First-principles data

* mercury beryllium sulfide HgBeS₂ (space group I4̄2d, no. 122), hole-type charge carriers: r2SCAN + spin-orbit coupling Seebeck coefficient at 600 K (doping 1e+18 per cm³) 686 μV/K, Seebeck coefficient at 600 K (doping 1e+19 per cm³) 489 μV/K, Seebeck coefficient at 600 K (doping 1e+20 per cm³) 300 μV/K, Seebeck coefficient at 600 K (doping 1e+21 per cm³) 144 μV/K
* Hf-Ni-Ir compound Hf₅Ni₂Ir (space group I4/mcm, no. 140): r²SCAN electrons per atom (filled shells, Hf 5d) 3.1, band centre from the Fermi level (filled shells, Hf 5d) -2.29 eV, electrons per atom (filled shells, Ni 3d) 8.8, band centre from the Fermi level (filled shells, Ni 3d) -2.50 eV, electrons per atom (filled shells, Ir 5d) 7.8, band centre from the Fermi level (filled shells, Ir 5d) -3.61 eV
* Th3P4-type trihafnium tetranitride, native nitrogen interstitial: DD-RSH-CAM transition level above valence band (+1/0) 0.51 eV, transition level below conduction band (+1/0) 1.36 eV, transition level above valence band (0/-1) 0.60 eV, transition level below conduction band (0/-1) 1.28 eV
* Sr2UPuN4 (space group P2/m): r²SCAN volume 16.6 Å³ per atom
* Bi₂Ge₄O₁₁ (space group P4₂/m, no. 84): HSE06 calculated band gap 4.62 eV
* Ta-Rh-Ni-Au compound TaRhNiAu (space group I4̄m2, no. 119): optB88-vdW lowest optical phonon at the zone centre (negative if imaginary) 92.92 cm⁻¹
* RbKIn2Te4 (space group I422): r2SCAN+rVV10 shifted to the HSE06 gap calculated onset above band gap 0.77 eV, onset of direct absorption at 10 per μm 2.86 eV, direct absorption at 589 nm 0.00 per μm, efficiency of an ideal solar cell 0.5 μm thick by direct absorption 7.6 %
* Cu-Au-Ga compound Cu₄Au₃Ga (space group Immm, no. 71): r²SCAN states at the Fermi level 0.24 per eV per atom